Calculated properties

| Crystal | Symmetry | Functional | Result |
|---|---|---|---|
| potassium iron thorium oxide KFeThO4 | P4/nmm | r2SCAN+U | unit cell volume (14 atoms) 202.7 Å³ |
| titanium nickel nitride Ti5NiN | Fd-3m | r²SCAN | unit cell volume (Z = 16) 1549 Å³ |
| Ag2TeO3 | P21/c | HSEsol | unit cell volume 359.3 Å³; number of atoms in the cell 24 |
| Nb2Re3 | C2/m | PET-OMat-S (machine-learned potential) | unit cell volume 162.1 Å³; number of atoms in the cell 10 |
| nickel oxide NiO | R-3m | LDA | unit cell volume (hexagonal axes) 50.37 Å³; number of formula units Z 3; volume per atom 8.395 Å³ |
| strontium gold phosphide Sr2AuP | R3m | optB88-vdW | unit cell volume (hexagonal axes) 379.6 Å³; number of formula units Z 3 |
| tungsten selenide WSe3 | P6/mmm | PET-OMAD-S (machine-learned potential) | unit cell volume (12 atoms) 377.4 Å³ |
| D022 NbAl3 | - | PBE | unit cell volume (Z = 2) 127.9 Å³ |
| barium manganese cobalt phosphide BaMnCoP2 | I-4m2 | r2SCAN+rVV10 | unit cell volume (10 atoms) 177.1 Å³; volume per atom 17.71 Å³ |
| Au2BiSbS4 | Cc | PBE | unit cell volume (32 atoms) 1087 Å³; volume per atom 33.98 Å³ |
| NbFeNiGa | I-4m2 | r²SCAN | unit cell volume (8 atoms) 105.5 Å³ |
| TaSi3Ge4 | P-4m2 | PBEsol | unit cell volume (8 atoms) 178.6 Å³ |
| Ca2ZrO4 | I4/mmm | HSE06 | unit cell volume 201.1 Å³; number of formula units Z 2 |
| LaCeIr2Ga6 intermetallic | Amm2 | LDA | unit cell volume (Z = 2) 373.7 Å³ |
| calcium yttrium tantalum fluoride Ca2YTaF12 | C222 | PET-MAD-S 1.6 (machine-learned potential) | unit cell volume (Z = 2) 416.5 Å³ |
| Mn2RuAl5 intermetallic | Imm2 | PBEsol | unit cell volume 420.7 Å³; number of formula units Z 4 |
| cerium nickel phosphide CeNi5P3 | Cmcm | r²SCAN | unit cell volume 473.0 Å³; number of atoms in the cell 36 |
| CaGa2Br5Cl | Pnma | r2SCAN+rVV10 | unit cell volume (Z = 4) 1050 Å³; volume per atom 29.16 Å³ |
| CaScPt2Al | I-4m2 | PBEsol | unit cell volume (Z = 2) 200.3 Å³ |
| indium gold antimonide InAuSb2 | Cmmm | PBEsol | unit cell volume (8 atoms) 204.0 Å³ |
| Rb3InTh2Te6 | C2/m | r2SCAN+rVV10 | unit cell volume 961.2 Å³; number of atoms in the cell 24; volume per atom 40.05 Å³ |
| vaterite-type YBO3 | C2/c | r²SCAN | unit cell volume 654.0 Å³; number of formula units Z 12 |
| La3Nb2Ge2 | P4/nmm | r²SCAN | unit cell volume 369.6 Å³; number of atoms in the cell 14; volume per atom 26.40 Å³ |
| yttrium nickel selenide Y7Ni2Se2 | Imm2 | r²SCAN | unit cell volume 544.5 Å³; number of formula units Z 2; volume per atom 24.75 Å³ |
| niobium aluminum carbide Nb4AlC2 | R-3m | HSE06 | unit cell volume (hexagonal axes, Z = 3) 300.6 Å³ |
| Cd4S3Se | P-4m2 | r2SCAN+D3(BJ) | unit cell volume 206.5 Å³; number of atoms in the cell 8 |
| lanthanum aluminum nitride La2AlN3 | C2/c | r2SCANh | unit cell volume 732.5 Å³; number of atoms in the cell 48 |
| W2TeO9 | Cmmm | PBE | unit cell volume 363.2 Å³; number of formula units Z 2; volume per atom 15.13 Å³ |
| Ta2Ir intermetallic | I4/mcm | r²SCAN | unit cell volume 208.2 Å³; number of formula units Z 4 |
| BaPbSi2O6 | Cmcm | r²SCAN | unit cell volume (Z = 4) 627.6 Å³ |
| NaCaBr3 | R-3 | r2SCAN+rVV10 | unit cell volume (hexagonal axes) 915.0 Å³; number of atoms in the cell 30; volume per atom 30.50 Å³ |
| Pd2Na intermetallic | P6_3/mmc | PBE | unit cell volume (24 atoms) 440.9 Å³; volume per atom 18.37 Å³ |